Simulation summary

With PET-OMAD-S (machine-learned potential), we obtain for In3Se2 (space group R-3m) a conventional cell volume (hexagonal axes) of 385.9 Å³ and a number of formula units Z of 3.
Calculations on Si (space group C2/m) with spline MEAM (force field) yield a volume of the conventional unit cell (16 atoms) of 326.3 Å³.
With PBE, we obtain for cubic Ba2BiTaO6 a unit cell volume of 652.7 Å³, a number of formula units Z of 4 and a volume per atom of 16.32 Å³.
With r²SCAN+rVV10, we obtain for CdMnTe2 (space group R3m) a volume of the conventional unit cell (hexagonal axes, 12 atoms) of 393.0 Å³.
Calculations on Ba2Sb2O5 (space group P21/c) with MACE-MPA-0+D3(BJ) (machine-learned potential) yield a unit cell volume (18 atoms) of 323.0 Å³.
With CHGNet 0.3.0 (machine-learned potential), we obtain for GeSi2N4 (space group Imma) a unit-cell volume (Z = 4) of 254.5 Å³.
Calculations on Ni8GeSi7 (space group Pm) with PBE yield a volume of the unit cell of 198.5 Å³ and a number of atoms in the cell of 16.
Calculations on Mg3Rh2PdIn3 (space group P-62m) with MS2 yield a unit cell volume (9 atoms) of 157.3 Å³.
With PET-OMat-S (machine-learned potential), we obtain for TiIrGe2 (space group Pmn21) a unit cell volume (Z = 2) of 131.5 Å³.
With PET-MAD-S 1.6 (machine-learned potential), we obtain for Ti3AlC2 (space group P63/mmc) a volume of the unit cell of 153.1 Å³ and a number of formula units Z of 2.
Calculations on BaIr2In5 (space group Immm) with CHGNet 0.3.0 (machine-learned potential) (remark: doubtful: it relaxed to a cell whose proportions differ from the given one's by over 8%) yield a unit cell volume of 392.7 Å³ and a number of atoms in the cell of 16.
Calculations on Al2SnO5 (space group Cmcm) with rigid-ion Morse (force field) yield a volume of the unit cell of 345.3 Å³ and a number of atoms in the cell of 32.